First-principles data

Task: estimate the DFT-r2SCAN result for orthorhombic YNiGeSi (space group Cmcm).
Answer: unit cell volume 268.3 Å³ and number of formula units Z 4

Task: estimate the DFT-r2SCAN result for orthorhombic SnSiO4 (space group Cmmm).
Answer: unit cell volume 118.3 Å³ and number of atoms in the cell 12

Task: estimate the SCAN+rVV10 result for tetragonal TiTe3 (space group P4/mmm).
Answer: unit cell volume (Z = 1) 112.4 Å³ and volume per atom 28.10 Å³

Task: estimate the AM05 result for hexagonal CsYS2 (space group P63/mmc).
Answer: unit cell volume (8 atoms) 227.0 Å³

Task: estimate the DFT-PBEsol result for orthorhombic B6AlInSb6As2 (space group Fmm2).
Answer: unit cell volume 1259 Å³ and number of atoms in the cell 64

Q: What does r2SCAN+D3(BJ) give for rhombohedral Zn (space group R-3m)?
A: The unit cell volume (hexagonal axes) is 42.78 Å³ and the number of atoms in the cell is 3.

Q: What does DFT-r2SCAN give for CsCl-type ScCo?
A: The unit cell volume is 30.90 Å³ and the number of formula units Z is 1.

Q: What does SOGGA give for monoclinic PbSnHgSe3 (space group P21/m)?
A: The unit cell volume (12 atoms) is 327.4 Å³ and the volume per atom is 27.28 Å³.

Task: estimate the DFT-PBEsol result for ZnHgIn2F10 (space group P-1).
Answer: unit cell volume (14 atoms) 206.7 Å³

Task: estimate the DFT-PBEsol result for hexagonal RbBaSb (space group P63/mmc).
Answer: unit cell volume (6 atoms) 232.4 Å³

Task: estimate the PBE+D3 result for CsCl-type LiAu (space group Pm-3m).
Answer: unit cell volume (2 atoms) 28.09 Å³ and volume per atom 14.04 Å³

Q: What does DFT-r2SCAN give for Al7IrW12O48 (space group P1)?
A: The unit cell volume is 1058 Å³ and the number of formula units Z is 1.

Task: estimate the DFT-HSE06 result for orthorhombic Ca2CdCuGa6 (space group C222).
Answer: unit cell volume 398.7 Å³ and number of formula units Z 2

Task: estimate the BEEF-vdW result for orthorhombic Cs2CdGe3S8 (space group P212121).
Answer: unit cell volume 1782 Å³ and number of formula units Z 4

Q: What does AM05 give for tetragonal SrCaGa (space group P4/nmm)?
A: The unit cell volume (Z = 2) is 198.4 Å³ and the volume per atom is 33.07 Å³.

Task: estimate the r2SCAN+U result for triclinic Lu16Cu15NbO48 (space group P-1).
Answer: unit cell volume 874.4 Å³, number of formula units Z 1 and volume per atom 10.93 Å³

Task: estimate the DFT-r2SCAN result for CePu2H8 (space group Immm).
Answer: unit cell volume 234.3 Å³ and number of atoms in the cell 22

Task: estimate the HISS+SOC result for monoclinic LuAg5 (space group C2/m).
Answer: unit cell volume 229.9 Å³ and number of atoms in the cell 12

Task: estimate the r2SCAN+rVV10 result for monoclinic RaSeF (space group C2/m).
Answer: unit cell volume 311.6 Å³ and number of atoms in the cell 12

Task: estimate the vdW-DF3-opt1 result for orthorhombic Pb3CdSn2Te6 (space group Amm2).
Answer: unit cell volume 766.4 Å³ and number of atoms in the cell 24

Q: What does DFT (LDA) give for cubic SrY2O4 (space group Fd-3m)?
A: The unit cell volume (Z = 8) is 889.3 Å³.

Task: estimate the DFT-r2SCAN result for tetragonal Nb4W (space group I4/m).
Answer: unit cell volume 175.1 Å³ and number of atoms in the cell 10

Task: estimate the SevenNet-0 (machine-learned potential) result for orthorhombic MnFe3Pd3Ni (space group Pmm2).
Answer: unit cell volume 106.0 Å³, number of atoms in the cell 8 and volume per atom 13.24 Å³

Task: estimate the DFT-PBE result for tetragonal MnFeNi (space group I4mm).
Answer: unit cell volume 67.36 Å³ and number of formula units Z 2